{"compound": "γ-InSe", "space_group": "R3m", "system": "-2% uniaxial strain along [1-100]", "method": "HSE06+D3", "lowest q = 0 optical phonon frequency ν_opt (minus sign if imaginary) [cm⁻¹]": 39.72}
{"compound": "copper(I) dicyanamide", "space_group": "No. 63", "system": "under biaxial strain of -1% in the (010) plane", "method": "r²SCAN+D3(BJ)", "remark": "doubtful: it relaxed to a cell whose proportions differ from the given one's by over 8%", "lowest q = 0 optical phonon frequency ν_opt (minus sign if imaginary) [cm⁻¹]": 11.57}
{"compound": "Pd2 Ta1", "space_group": "No. 71", "system": "uniaxially strained by -2.25% along [001], zero transverse strain", "method": "HISS", "lowest q = 0 optical phonon frequency ν_opt (minus sign if imaginary) [cm⁻¹]": 130.2}
{"compound": "half-Heusler HfPtGe", "space_group": "F-43m", "system": "+2.4% uniaxial strain along [001]", "method": "DFT-r2SCAN", "lowest q = 0 optical phonon frequency ν_opt (minus sign if imaginary) [cm⁻¹]": 162.7, "average lattice thermal conductivity at room temperature [W/mK]": 16.97, "κph(300 K) perpendicular to the c axis [W/mK]": 17.10, "lattice thermal conductivity κL along c at room temperature [W/mK]": 16.71, "average lattice thermal conductivity of the isotopically pure crystal at room temperature [W/mK]": 17.53}
{"compound": "Ag2 O6 Si1 Te1", "space_group": "No. 146", "method": "DFT-r2SCAN", "lowest q = 0 optical phonon frequency ν_opt (minus sign if imaginary) [cm⁻¹]": 79.39}
{"compound": "Ge2 N8 Si1 Sn3", "space_group": "No. 160", "system": "under 3 GPa pressure", "method": "DFT-r2SCAN", "lowest q = 0 optical phonon frequency ν_opt (minus sign if imaginary) [cm⁻¹]": 97.10, "average lattice thermal conductivity at room temperature [W/mK]": 22.66, "κph(300 K) perpendicular to the c axis [W/mK]": 21.09, "lattice thermal conductivity κL along c at room temperature [W/mK]": 25.79, "average lattice thermal conductivity of the isotopically pure crystal at room temperature [W/mK]": 23.58}
{"compound": "Br6 Cs2 Mn1 Sr1", "space_group": "No. 164", "method": "DFT-PBEsol", "lowest q = 0 optical phonon frequency ν_opt (minus sign if imaginary) [cm⁻¹]": 20.24}
{"compound": "Ba1 Pd1 Si1 Sr1", "space_group": "No. 160", "method": "PET-OMat-S (machine-learned potential)", "lowest q = 0 optical phonon frequency ν_opt (minus sign if imaginary) [cm⁻¹]": 55.75}
{"compound": "Co2FeSi", "space_group": "Fm-3m", "system": "-1.2% uniaxial strain along [001]", "method": "DFT-r2SCAN", "lowest q = 0 optical phonon frequency ν_opt (minus sign if imaginary) [cm⁻¹]": 266.1}
{"compound": "Ba2HgO3", "space_group": "R-3m", "method": "DFT-r2SCAN", "lowest q = 0 optical phonon frequency ν_opt (minus sign if imaginary) [cm⁻¹]": 48.24, "average lattice thermal conductivity at room temperature [W/mK]": 2.473, "κph(300 K) perpendicular to the c axis [W/mK]": 2.210, "lattice thermal conductivity κL along c at room temperature [W/mK]": 2.997, "average lattice thermal conductivity of the isotopically pure crystal at room temperature [W/mK]": 2.478}
{"compound": "Al2 Ru3 Ti1", "space_group": "No. 65", "method": "PET-OMat-S (machine-learned potential)", "lowest q = 0 optical phonon frequency ν_opt (minus sign if imaginary) [cm⁻¹]": 121.3}
{"compound": "HgGa4P4Se", "space_group": "R3m", "system": "+1.5% biaxial strain in the (0001) plane, other dimensions held", "method": "DFT-r2SCAN", "lowest q = 0 optical phonon frequency ν_opt (minus sign if imaginary) [cm⁻¹]": 25.05}